## YB₁₂ (yttrium dodecaboride) (space group Fm3̄m), lattice parameters set to UB₁₂ values
DFT-HSE06 results
calculated band gap: 0.0 eV
lab value: unstrained YB12 (Fm-3m): band gap 0 eV (a metal, no gap)

## SmZrF₇ (space group P2₁)
GW (G0W0 from r²SCAN) results
remark: 4f levels left out
calculated smallest direct band-gap energy E_g,dir: 11.03 eV
spectral weight of the quasiparticle peak at the VBM: 0.79
quasiparticle renormalization factor Z at the CBM: 0.85

## LiV₂B₆ (space group P6/mmm)
DFT-r2SCAN results
reflectance at a wavelength of 450 nm: 45 %
reflectance at a wavelength of 550 nm: 61 %
reflectance at a wavelength of 633 nm: 63 %
reflectance at a wavelength of 650 nm: 63 %

## Pd₁₅Bi₄Sb (space group P4/mmm)
DFT-r2SCAN results
D(E_F) with spin-orbit interaction: 0.85 per eV per atom

## Nd₂GaSe (space group Cmcm)
r²SCAN+rVV10 results
mean atomic volume: 26 A^3/atom

## Ca₁₉Ag₈N₇ (space group Fm3̄m)
DFT-r2SCAN results
dω/dP of the highest-frequency phonon: 12.9 cm-1/GPa
mode Grüneisen parameter γ(ω_max): 1.18
lowest mode Grüneisen parameter γ_i, excluding modes below 50 cm-1: 0.1
bulk modulus (K): 48 GPa

## ZrCu₃Zn₂ (space group P6₃/mmc)
DFT-r2SCAN results
ΔE_f: -0.2 eV per atom

## MgAlCrO₄ spinel (space group Imma)
r²SCAN+U results
mean atomic volume: 10 A^3/atom